Simulation summary

Co1 Ir1 (space group R-3m) was studied in SevenNet-l3i5 (machine-learned potential) (remark: not the ground state), where its conventional cell volume (hexagonal axes) equals 76.32 Å³, its number of atoms in the cell equals 6 and its volume per atom equals 12.72 Å³.
Hf2GaC (space group R-3m) was studied in SevenNet-l3i5 (machine-learned potential), where its conventional cell volume (hexagonal axes) equals 197.5 Å³ and its number of formula units Z equals 3.